{"compound": "ZnP2(001)/ZnTe(110) heterojunction", "method": "r²SCAN+rVV10 with HSE06 band edges", "valence band offset Ev(film) − Ev(substrate) [eV]": -0.21, "conduction band offset Ec(film) − Ec(substrate) [eV]": -0.12}
{"compound": "Sb2S3(101)/In2S3(001) heterojunction", "method": "r²SCAN+rVV10 with HSE06 band edges", "valence band offset Ev(film) − Ev(substrate) [eV]": 0.43, "conduction band offset Ec(film) − Ec(substrate) [eV]": 0.28}
{"compound": "CaF2(111)/Ge(111) heterojunction", "method": "r²SCAN+rVV10 with HSE06 band edges", "valence band offset Ev(film) − Ev(substrate) [eV]": -4.77, "conduction band offset Ec(film) − Ec(substrate) [eV]": 4.05}
{"compound": "R-3c Ga2O3(01-12) on Cm AlGa3N4(010) [wurtzite (11-20)]", "method": "r²SCAN+rVV10 with HSE06 band edges", "valence band offset Ev(film) − Ev(substrate) [eV]": -1.28, "conduction band offset Ec(film) − Ec(substrate) [eV]": -0.38}
{"compound": "IrF3(10-14)/SrF2(110) heterojunction", "method": "r²SCAN+rVV10 with HSE06 band edges", "valence band offset Ev(film) − Ev(substrate) [eV]": 3.41, "conduction band offset Ec(film) − Ec(substrate) [eV]": -2.43}
{"compound": "Fm-3m CaF2(111) on Fm-3m RbCl(100)", "method": "r²SCAN+rVV10 with HSE06 band edges", "valence band offset Ev(film) − Ev(substrate) [eV]": -2.08, "conduction band offset Ec(film) − Ec(substrate) [eV]": 1.12}
{"compound": "FeP2(101)/Au2O3(110) heterojunction", "method": "r²SCAN+rVV10 with HSE06 band edges", "valence band offset Ev(film) − Ev(substrate) [eV]": 0.38, "conduction band offset Ec(film) − Ec(substrate) [eV]": -0.50}
{"compound": "monoclinic HfO2(10-1)/SiO2(100) (P4_12_12) heterojunction", "method": "r²SCAN+rVV10 with HSE06 band edges", "valence band offset Ev(film) − Ev(substrate) [eV]": 0.20, "conduction band offset Ec(film) − Ec(substrate) [eV]": -1.69}